Co1 P3 Si2 (space group #44); DFT (PBEsol); electron-phonon-coupling-weighted log-average phonon energy 15.1 meV; clean-limit London penetration depth 64 nm; clean-limit coherence length 369 nm; Fermi-surface variation of the superconducting energy gap Δ 42 %; product λ⟨ω²⟩ of EPC constant and mean square phonon frequency 320 meV²
V6RhCu (space group Pm-3); DFT (PBEsol); electron-phonon-coupling-weighted log-average phonon energy 25.4 meV; clean-limit London penetration depth 79 nm; clean-limit coherence length 138 nm; Fermi-surface variation of the superconducting energy gap Δ 41 %; product λ⟨ω²⟩ of EPC constant and mean square phonon frequency 348 meV²
Al2 B2 Mg1 (space group #164), spin-orbit: if heavy; DFT (r2SCAN); electron-phonon-coupling-weighted log-average phonon energy 28.9 meV; clean-limit London penetration depth (r2SCAN, with any spin-orbit correction) 39 nm; coherence length ξ of the defect-free superconductor from r2SCAN, with any correction for spin-orbit interaction 188 nm; relative spread of the superconducting gap over the Fermi surface (r2SCAN, with any SOC correction) 38 %; λ⟨ω²⟩ (r2SCAN, with any SOC correction) 802 meV²